Calculated properties

Calculations on sodium beryllium chromium selenide (NaBeCrSe3) (Cmcm, no. 63) with r²SCAN yield a distance to the next valence band of its spin of 0.00 eV. With r2SCAN+U, we obtain for radium europium nickel oxide (RaEu2NiO5) (Immm, no. 71) a distance to the next valence band of its spin of 0.12 eV. With r2SCAN+U, we obtain for FeInAs2O8 (I-4m2, no. 119) a distance to the next valence band of its spin of 0.04 eV. Calculations on K4Ni3O6 (P1) with r2SCAN+U yield a distance to the next valence band of its spin of 0.02 eV. Calculations on TiF3 (Cmmm) with r2SCAN+U yield a distance to the next valence band of its spin of 0.30 eV. Calculations on C14H28CoN2O12 (P-1, no. 2) with r2SCAN+U+rVV10 yield a distance to the next valence band of its spin of 0.09 eV and a distance to the valence top of the other spin of 0.12 eV. Calculations on lithium iron rhodium oxide (Li3Fe2RhO6) (C2/m, no. 12) with r2SCAN+U yield a distance to the next valence band of its spin of 0.00 eV. Calculations on VTiMnSe2S2 (Cm, no. 8) with r²SCAN yield a distance to the next valence band of its spin of 0.08 eV. Calculations on potassium lithium plutonium sulfide (K2Li2PuS4) (C2/m, no. 12) with r²SCAN yield a distance to the next valence band of its spin of 0.09 eV. Calculations on BaGeReO6 (P312, no. 149) with r²SCAN yield a distance to the next valence band of its spin of 2.25 eV. With r2SCAN+rVV10, we obtain for UI3Br (Cmcm, no. 63) a distance to the next valence band of its spin of 0.00 eV. Calculations on rubidium chromium selenide (RbCr3Se3) (P63/m, no. 176) with r²SCAN yield a distance to the next valence band of its spin of 0.03 eV. Calculations on sodium nickel ruthenium oxide (Na3Ni2RuO6) (C2/m, no. 12) with r2SCAN+U yield a distance to the next valence band of its spin of 0.23 eV. Calculations on NaPuH2Br8 (P-1) with r2SCAN+rVV10 yield a distance to the next valence band of its spin of 0.00 eV. With r²SCAN, we obtain for silver cadmium zinc fluoride (AgCd2ZnF8) (P-1, no. 2) a distance to the next valence band of its spin of 0.07 eV. Calculations on strontium manganese tin oxide (Sr2MnSnO6) (Fm-3m, no. 225) with r2SCAN+U yield a distance to the next valence band of its spin of 0.00 eV. Calculations on FrCmPo2 (R-3m, no. 166) with r2SCAN+rVV10 yield a distance to the next valence band of its spin of 0.01 eV. Calculations on WCrLa3O6S3 (P63/m, no. 176) with r²SCAN yield a distance to the next valence band of its spin of 0.35 eV. Calculations on manganese indium bromide (MnIn3Br5) (I4/mcm, no. 140) with r2SCAN+U+rVV10 yield a distance to the next valence band of its spin of 0.00 eV. Calculations on WTl3I2Br6 (P-1, no. 2) with r2SCAN+U+rVV10 yield a distance to the next valence band of its spin of 0.20 eV. With r²SCAN, we obtain for RuLa2Ba4SbO12 (C2/m, no. 12) a distance to the next valence band of its spin of 0.03 eV. Calculations on NiGeIrO6 (P-31c, no. 163) with r2SCAN+U yield a distance to the next valence band of its spin of 0.02 eV. Calculations on lithium zirconium vanadium selenide (Li3ZrV2Se6) (C2/m, no. 12) with r²SCAN yield a distance to the next valence band of its spin of 0.02 eV. With r2SCAN+U, we obtain for MnSiF6 (manganese hexafluorosilicate) (P21/c, no. 14) a distance to the next valence band of its spin of 0.00 eV. Calculations on Ag2NpSe3 (P31m) with r2SCAN+rVV10 yield a distance to the next valence band of its spin of 0.00 eV. Calculations on CuSnB2O6 (P-1, no. 2) with r²SCAN yield a distance to the next valence band of its spin of 0.00 eV. Calculations on sodium scandium vanadium oxide (Na4Sc3VO8) (R-3m, no. 166) with r2SCAN+U yield a distance to the next valence band of its spin of 0.00 eV. With r2SCAN+rVV10, we obtain for rubidium silver plutonium chloride (RbAgPuCl5) (C2/c, no. 15) a distance to the next valence band of its spin of 0.00 eV and a distance to the valence top of the other spin of 1.37 eV. With r2SCAN+U, we obtain for Rb2Mn(SeO4)2·6H2O (P21/c, no. 14) a distance to the next valence band of its spin of 0.00 eV and a distance to the valence top of the other spin of 1.86 eV. With r2SCAN+U, we obtain for V4Ni4SrBaO16 (I-4c2, no. 120) a distance to the next valence band of its spin of 0.00 eV. With r2SCAN+U, we obtain for V2AmCr2La3O12 (P2, no. 3) a distance to the next valence band of its spin of 0.02 eV. With r2SCAN+U, we obtain for NiCaAs2O7 (P21/c, no. 14) a distance to the next valence band of its spin of 0.00 eV.